Crystal & Symmetry & Functional & Result & expt. \\
\hline
TmRu₃B₂ & P6/mmm & r2SCAN & rigidity modulus 113 GPa; Young's modulus (Y) 293 GPa; transverse contraction ratio 0.30; crystallographic density Dx 10.6 g/cm^3; hydrostatic bulk modulus 242 GPa; universal anisotropy index A^U 0.17 & - \\
CoZr₄(AsO₄)₆ & R3̄ & r²SCAN+U & rigidity modulus 35 GPa; Young's modulus (Y) 93 GPa & - \\
MoCrSi₄ & C2/m & r2SCAN & rigidity modulus 191 GPa; Young's modulus (Y) 441 GPa; transverse contraction ratio 0.16; crystallographic density Dx 5.75 g/cm^3; hydrostatic bulk modulus 214 GPa; universal anisotropy index A^U 0.16 & - \\
BaCo₂GeAs & I4mm & r2SCAN & rigidity modulus 37.4 GPa; Young's modulus (Y) 94.0 GPa; transverse contraction ratio 0.26; crystallographic density Dx 6.71 g/cm^3; hydrostatic bulk modulus 64.4 GPa; universal anisotropy index A^U 1.1 & - \\
Ca₂NiIrSn₄ & Amm2 & r2SCAN & rigidity modulus 38.4 GPa; Young's modulus (Y) 97.9 GPa; transverse contraction ratio 0.27; crystallographic density Dx 7.63 g/cm^3; hydrostatic bulk modulus 69.7 GPa; universal anisotropy index A^U 0.79 & - \\
La₄Ni₃Ge & Pmm2 & r2SCAN & rigidity modulus 16.4 GPa; Young's modulus (Y) 45.1 GPa; transverse contraction ratio 0.37; crystallographic density Dx 7.07 g/cm^3; hydrostatic bulk modulus 59.2 GPa; universal anisotropy index A^U 1.4 & - \\
Th₂C₃ & I4̄3d & r2SCAN & rigidity modulus 87 GPa; Young's modulus (Y) 219 GPa & - \\
Rh₄GaGe₃ & R3 & r2SCAN & rigidity modulus 59 GPa; Young's modulus (Y) 156 GPa & - \\
Ag₂ZnIn & P4/mmm & r2SCAN & rigidity modulus 18.3 GPa; Young's modulus (Y) 51.1 GPa; transverse contraction ratio 0.40; crystallographic density Dx 9.22 g/cm^3; hydrostatic bulk modulus 81.3 GPa; universal anisotropy index A^U 4.9 & - \\
Mg5Pd10Si16 & F-43m & r2SCAN & rigidity modulus 66 GPa; Young's modulus (Y) 168 GPa & - \\
SrAg₄Ga & Cmmm & r2SCAN & rigidity modulus 27.0 GPa; Young's modulus (Y) 71.7 GPa; transverse contraction ratio 0.33; crystallographic density Dx 7.75 g/cm^3; hydrostatic bulk modulus 69.4 GPa; universal anisotropy index A^U 0.15 & - \\
MgPtF6 & C2/m & r²SCAN+rVV10 & rigidity modulus 28.2 GPa; Young's modulus (Y) 71.4 GPa; transverse contraction ratio 0.27; crystallographic density Dx 5.68 g/cm^3; hydrostatic bulk modulus 37.8 GPa; universal anisotropy index A^U 6.1 & - \\
Y₂HfIr₃ & P4/mmm & r2SCAN & rigidity modulus 55.0 GPa; Young's modulus (Y) 148 GPa; transverse contraction ratio 0.34; crystallographic density Dx 13.5 g/cm^3; hydrostatic bulk modulus 157 GPa; universal anisotropy index A^U 0.08 & - \\
Sr₂NiCuN & P4/mmm & r2SCAN & rigidity modulus 33.9 GPa; Young's modulus (Y) 86.6 GPa; transverse contraction ratio 0.28; crystallographic density Dx 5.09 g/cm^3; hydrostatic bulk modulus 62.8 GPa & - \\
PdSc₆S₄ & Cmcm & r2SCAN & rigidity modulus 54.6 GPa; Young's modulus (Y) 138 GPa; transverse contraction ratio 0.27; crystallographic density Dx 4.06 g/cm^3; hydrostatic bulk modulus 99.1 GPa; universal anisotropy index A^U 0.26 & - \\
Hf₂Ru₃Sb₂ & R3m & r2SCAN & rigidity modulus 94.2 GPa; Young's modulus (Y) 242 GPa; transverse contraction ratio 0.29; crystallographic density Dx 11.8 g/cm^3; hydrostatic bulk modulus 188 GPa; universal anisotropy index A^U 0.01 & - \\
Ag₂Fe(BO₃)₂ & P1̄ & r²SCAN+U & rigidity modulus 42.6 GPa; Young's modulus (Y) 115 GPa; transverse contraction ratio 0.35; crystallographic density Dx 5.47 g/cm^3; hydrostatic bulk modulus 110 GPa; universal anisotropy index A^U 2.7 & - \\
Ag₂GaAlTe₄ & I4̄ & r²SCAN+rVV10 & rigidity modulus 17 GPa; Young's modulus (Y) 46 GPa & - \\
Hf₂ON₂ & P1 & r2SCAN & rigidity modulus 109 GPa; Young's modulus (Y) 281 GPa; transverse contraction ratio 0.29; crystallographic density Dx 10.5 g/cm^3; hydrostatic bulk modulus 226 GPa; universal anisotropy index A^U 0.03 & - \\
Y8Si3Te3S & R-3m & r²SCAN+rVV10 & rigidity modulus 42.1 GPa; Young's modulus (Y) 104 GPa; transverse contraction ratio 0.23; crystallographic density Dx 4.85 g/cm^3; hydrostatic bulk modulus 65.1 GPa; universal anisotropy index A^U 0.93 & - \\
SrMg₃Rh₂ & P6/mmm & r2SCAN & rigidity modulus 30.6 GPa; Young's modulus (Y) 79.4 GPa; transverse contraction ratio 0.30; crystallographic density Dx 4.87 g/cm^3; hydrostatic bulk modulus 65.4 GPa; universal anisotropy index A^U 0.02 & - \\
La₁₂SnSi₆ & Im3̄ & r2SCAN & rigidity modulus 10.1 GPa; Young's modulus (Y) 28.2 GPa; transverse contraction ratio 0.39; crystallographic density Dx 5.56 g/cm^3; hydrostatic bulk modulus 41.9 GPa; universal anisotropy index A^U 3.3 & - \\
ordered VW₀.₂₅Mo₀.₇₅ & Pmmm & r2SCAN & rigidity modulus 66.2 GPa; Young's modulus (Y) 182 GPa; transverse contraction ratio 0.37; crystallographic density Dx 9.79 g/cm^3; hydrostatic bulk modulus 242 GPa; universal anisotropy index A^U 1.2 & - \\
MnNi9Ga2 & P4/mmm & r2SCAN & rigidity modulus 91.4 GPa; Young's modulus (Y) 237 GPa; transverse contraction ratio 0.30; crystallographic density Dx 9.00 g/cm^3; hydrostatic bulk modulus 195 GPa; universal anisotropy index A^U 1.2 & - \\
Pd₁₄SnSb & P4/mmm & r2SCAN & rigidity modulus 44.6 GPa; Young's modulus (Y) 123 GPa; transverse contraction ratio 0.38; crystallographic density Dx 11.6 g/cm^3; hydrostatic bulk modulus 176 GPa; universal anisotropy index A^U 1.7 & - \\
ZrSnO₄ & Cmmm & r2SCAN & rigidity modulus 97.9 GPa; Young's modulus (Y) 254 GPa; transverse contraction ratio 0.30; crystallographic density Dx 6.06 g/cm^3; hydrostatic bulk modulus 205 GPa; universal anisotropy index A^U 1.8 & - \\
Sc₄Pd₃Zn₂ & C2/m & r2SCAN & rigidity modulus 32.3 GPa; Young's modulus (Y) 86.9 GPa; transverse contraction ratio 0.34; crystallographic density Dx 6.51 g/cm^3; hydrostatic bulk modulus 89.2 GPa; universal anisotropy index A^U 0.55 & - \\
alpha-PbO2-type MnF₂ & - & r²SCAN+U & rigidity modulus 25.4 GPa; Young's modulus (Y) 68.9 GPa; transverse contraction ratio 0.36; crystallographic density Dx 3.99 g/cm^3; hydrostatic bulk modulus 79.7 GPa; universal anisotropy index A^U 1.1 & density = 3.99 g/cm³ (orthorhombic high-pressure phase (II), X-ray density, X-ray diffraction); MnF2 (P42/mnm): bulk modulus = 88.3 GPa (ultrasonics); MnF2 (rutile, P42/mnm): shear modulus = 30.8 GPa (298 K, Hill average from single-crystal elastic constants, ultrasonic pulse), Poisson's ratio = 0.341 (300 K, Hill average of single-crystal constants, pulse ultrasonic) \\
Sc2NiCuGa4 & Amm2 & r2SCAN & rigidity modulus 72.5 GPa; Young's modulus (Y) 180 GPa; transverse contraction ratio 0.24; crystallographic density Dx 6.57 g/cm^3; hydrostatic bulk modulus 114 GPa; universal anisotropy index A^U 0.48 & - \\
Ti₅VCo₆ & Immm & r2SCAN & rigidity modulus 87.7 GPa; Young's modulus (Y) 224 GPa; transverse contraction ratio 0.28; crystallographic density Dx 6.79 g/cm^3; hydrostatic bulk modulus 167 GPa; universal anisotropy index A^U 0.02 & - \\
Ra₂CaO₃ & P3̄m1 & r2SCAN & rigidity modulus 35 GPa; Young's modulus (Y) 92 GPa & - \\
Rb2Zr3OF12 & R-3m & r2SCAN & rigidity modulus 35.8 GPa; Young's modulus (Y) 90.4 GPa; transverse contraction ratio 0.26; crystallographic density Dx 4.43 g/cm^3; hydrostatic bulk modulus 57.1 GPa; universal anisotropy index A^U 1.2 & - \\